Simulation summary

formula & space group & system & method & result \\
\hline
Ag2ScInO4 & P-3m1 & Ag vacancy, in equilibrium with the phases into which the crystal would decompose & r²SCAN with HSE06 band edges & formation energy with the Fermi level at midgap 1.37 eV \\
Mo$_2$Cr$_3$Fe & R$\bar{3}$m & - & PBEsol & cell volume per atom 12.4 Å³/atom \\